First-principles data

| crystal | space group | method | remark | result |
|---|---|---|---|---|
| HfNi2Si2 | Fmmm, #69 | DFT (r2SCAN) | - | unit cell volume (20 atoms) 266.9 Å³ |
| TbCu4Ag | F-43m, #216 | DFT (r2SCAN) | - | unit-cell volume (24 atoms) 355.4 Å³; volume per atom 14.81 Å³ |
| ScBN2 | P-6m2, #187 | DFT-LDA | - | cell volume V (Z = 1) 50.91 Å³ |
| MoReTe4 | P-6m2, #187 | rev-vdW-DF2 | - | unit-cell volume (6 atoms) 154.6 Å³ |
| Mg2AuGa | Fm-3m, #225 | DFT (r2SCAN) | - | unit-cell volume 286.2 Å³; number of formula units Z 4 |
| Hf6AlP2 | C2/c, #15 | r²SCAN+rVV10 | - | volume of the conventional unit cell 656.6 Å³; number of formula units Z 4 |
| B2 AuMg | Pm-3m | r²SCAN+rVV10 | - | unit cell volume (Z = 1) 34.53 Å³ |
| MoNiP2 | P6_3/mmc, #194 | DFT (r2SCAN) | - | cell volume V 107.0 Å³; number of atoms in the cell 8 |
| BaSrPdAg | F-43m, #216 | DFT (r2SCAN) | - | volume of the conventional unit cell 471.5 Å³; number of atoms in the cell 16 |
| Gd5Si3 | P6_3/mcm, #193 | r²SCAN0 | - | unit cell volume (16 atoms) 411.5 Å³ |
| ZrGa2F8 | C2/m, #12 | hybrid DFT (HSE06) | - | unit cell volume 319.4 Å³; number of atoms in the cell 22; volume per atom 14.52 Å³ |
| KYIn2Cl6 | R3, #146 | hybrid DFT (HSE06) | - | cell volume V (hexagonal axes, 30 atoms) 1025 Å³ |
| Sc5GeBi2 | Pnma, #62 | DFT (r2SCAN) | - | unit-cell volume 742.1 Å³; number of formula units Z 4 |
| As2O3 | Fdd2 | PET-OMat-S (machine-learned potential) | - | unit cell volume (Z = 8) 795.5 Å³ |
| AuAgGa4 | Pmn2_1, #31 | PET-OMat-S (machine-learned potential) | - | cell volume V 225.9 Å³; number of formula units Z 2 |
| Sr2BaCd3Pb2Te8 | C2/m, #12 | DFT (PBEsol) | - | conventional cell volume 1052 Å³; number of formula units Z 2; volume per atom 32.87 Å³ |
| Ti4S3O3 | C2 | hybrid DFT (HSE06) | doubtful | cell volume V (Z = 2) 312.7 Å³ |
| ZrHfZn4 | F-43m, #216 | hybrid DFT (HSE06) | - | unit-cell volume 402.4 Å³; number of formula units Z 4 |
| KTlCl2 | R-3m | N12 | - | unit cell volume (hexagonal axes) 388.3 Å³; number of formula units Z 3 |
| TaNbN2 | Pmma, #51 | DFT (PBE) | - | unit cell volume (8 atoms) 85.88 Å³; volume per atom 10.73 Å³ |
| Pt2PbGa2 | P6_3/mmc, #194 | r²SCAN+rVV10 | - | unit cell volume 191.2 Å³; number of atoms in the cell 10 |
| Fe3Co2PtNi2 | Fmmm | hybrid DFT (HSE06) | doubtful: the cell isn't fully relaxed | unit cell volume (Z = 4) 399.5 Å³ |
| CuNCl | P3m1, #156 | r²SCAN+D3 | - | unit cell volume (6 atoms) 115.7 Å³; volume per atom 19.28 Å³ |
| TaNbC2 | P-3m1, #164 | DFT (r2SCAN) | - | unit cell volume 104.9 Å³; number of atoms in the cell 8; volume per atom 13.12 Å³ |